MS-B86bl gives Mo₄CoRh in F-43m a volume of the conventional unit cell (Z = 4) of 371.4 Å³.
PET-MAD-S 1.6 (machine-learned potential) gives W₂S₂TeSe in Imm2 a volume of the conventional unit cell of 502.6 Å³, a number of atoms in the cell of 24 and a volume per atom of 20.94 Å³.
rev-vdW-DF2 predicts that ReSn₃S₆Se₂ in Pm has a cell volume of 274.7 Å³, a number of formula units Z of 1 and a volume per atom of 22.90 Å³.
PET-MAD-S 1.6 (machine-learned potential) predicts that Rb2CaMgSb2 in P-4m2 has a volume of the unit cell of 222.9 Å³ and a number of formula units Z of 1.
DFT-PBEsol predicts that rock-salt RbBr in Fm-3m has a cell volume of 320.9 Å³, a number of formula units Z of 4 and a volume per atom of 40.11 Å³.
r²SCAN+U predicts that Fe₂V(PO₄)₃ in C2/c has a volume of the conventional unit cell of 853.9 Å³ and a number of atoms in the cell of 72.
rVV10 predicts that Li₂SO₄·H₂O in P2₁ has a unit-cell volume of 204.8 Å³ and a number of atoms in the cell of 20.
DFT-r2SCAN predicts that BSc₃Al₃Sb₇ in R3m has a volume of the conventional unit cell (hexagonal axes, 42 atoms) of 1277 Å³.
PET-OMat-S (machine-learned potential) predicts that Nb₄Si₄Bi₃Sb in I4mm has a volume of the unit cell (Z = 2) of 470.4 Å³.
PET-OMAD-S (machine-learned potential) gives Ag3CuIn3 in P63/mmc a cell volume V (14 atoms) of 267.3 Å³.
DFT-PBEsol predicts that Nb₂MoNi in P4/mmm has a unit cell volume of 60.84 Å³ and a number of atoms in the cell of 4.
vdW-DF-cx gives Mg₂CdO₃ in Immm a unit cell volume (12 atoms) of 131.8 Å³.
DFT-PBEsol predicts that Ba₃CdTa₂O₉ in P-3m1 has a conventional cell volume (Z = 1) of 214.8 Å³ and a volume per atom of 14.32 Å³.
vdW-DF3-opt2 predicts that Ti3Zn2Sn in P4/mmm has a unit-cell volume of 98.41 Å³ and a number of atoms in the cell of 6.
r²SCAN+rVV10 predicts that Ag₁₆Hg₈CoSn₇Se₈S₂₄ in Cm has a volume of the unit cell of 3155 Å³ and a number of formula units Z of 2.
BEEF-vdW predicts that Cs₂SrCaI₆ in Fm-3m has a cell volume of 2094 Å³, a number of atoms in the cell of 40 and a volume per atom of 52.35 Å³.
DFT-PBEsol predicts that Er3PbB in Pm-3m has a unit cell volume of 122.1 Å³ and a number of formula units Z of 1.
DFT-r2SCAN gives Ca2CuSi in P21/m a cell volume of 193.6 Å³ and a number of atoms in the cell of 8.
MACE-MPA-0 (machine-learned potential) gives WN in P6₃/mmc a unit cell volume (4 atoms) of 39.78 Å³.
PET-OMat-S+D3(BJ) (machine-learned potential) gives Ga₂Ge₂TeS in P2/m a cell volume of 297.7 Å³ and a number of formula units Z of 2.
r²SCAN+rVV10 gives α-TiCl3 in R-3 a conventional cell volume (hexagonal axes, 24 atoms) of 538.3 Å³.
DFT-r2SCAN gives LiYF₄ in I4₁/amd a cell volume V (24 atoms) of 315.4 Å³.
DFT-HSE06 gives ScCoC₂ in P4/nmm a volume of the unit cell (8 atoms) of 78.98 Å³.
r²SCAN+D3(BJ) gives TiNbSi₄ in C2/m a volume of the unit cell of 342.4 Å³, a number of formula units Z of 4 and a volume per atom of 14.27 Å³.